Simulation summary

We ran r²SCAN on yttrium gold sulfide (Y₆AuS₅) in No. 12 and found that its ΔE_hull is 0.0 meV/atom, its cohesive energy per atom is 5.62 eV per atom, its density of states at the Fermi level is 0.36 per eV per atom, its γ_band is 10.2 mJ/(mol K²), its ρ_calc is 5.60 g/cm3 and its formation energy with SOC is -2.061 eV per atom.
When lanthanum nickel platinum phosphide (La₂Ni₃PtP₄) in No. 115 is calculated with r²SCAN, the ΔE_hull is 61 meV/atom, the cohesive energy per atom is 5.18 eV per atom, the density of states at the Fermi level is 0.39 per eV per atom, the γ_band is 9.2 mJ/(mol K²), the ρ_calc is 7.99 g/cm3 and the formation energy with SOC is -1.068 eV per atom.
When Hf₀.₇₄Al₀.₁₇Si₀.₀₉Ox glass is calculated with r²SCAN+rVV10 (remark: a learned potential made the glass), the vibrational entropy (300 K) is 2.24 k_B per atom and the zero-point energy per atom is 74.5 meV/atom.
When intermetallic Ba₂Pd₂Cu in No. 71 is calculated with r²SCAN, the ΔE_hull is 51 meV/atom, the cohesive energy per atom is 3.65 eV per atom, the density of states at the Fermi level is 0.38 per eV per atom, the γ_band is 4.50 mJ/(mol K²) and the ρ_calc is 7.17 g/cm3.
We ran r²SCAN on barium palladium germanide (BaPdGe) in No. 198 and found that its ΔE_hull is 0.0 meV/atom, its cohesive energy per atom is 4.16 eV per atom, its density of states at the Fermi level is 0.22 per eV per atom, its γ_band is 1.59 mJ/(mol K²) and its ρ_calc is 6.66 g/cm3.
We ran r²SCAN on intermetallic BaMg₂Au₂Sn₂ in No. 166 and found that its ΔE_hull is 52 meV/atom, its cohesive energy per atom is 3.28 eV per atom, its density of states at the Fermi level is 0.26 per eV per atom, its γ_band is 4.27 mJ/(mol K²), its ρ_calc is 7.73 g/cm3 and its formation energy with SOC is -0.605 eV per atom.
We ran PBEsol+DMFT on ZrTiAu in Imma and found that its Sommerfeld coefficient γ is 11.355 mJ/(mol K²).
We ran r²SCAN on YPu5P6 in C2/m and found that its ΔE_hull is 0.0 meV/atom, its cohesive energy per atom is 4.96 eV per atom, its density of states at the Fermi level is 0.88 per eV per atom, its γ_band is 24.8 mJ/(mol K²), its ρ_calc is 8.84 g/cm3 and its formation energy with SOC is -1.591 eV per atom.